Ca2AuBi (space group Fm-3m)
functional: r2SCAN+rVV10
unit cell volume: 426.7 Å³
number of atoms in the cell: 16

CoMn (space group Pnma)
functional: PBEsol
unit cell volume: 80.07 Å³
number of formula units Z: 4
volume per atom: 10.01 Å³

CaMg2P2 (space group P-3m1)
functional: vdW-DF3-opt1
unit cell volume (Z = 1): 105.7 Å³
volume per atom: 21.13 Å³

AgSbSe (space group Pnma)
functional: r2SCAN
unit cell volume (12 atoms): 354.5 Å³
volume per atom: 29.54 Å³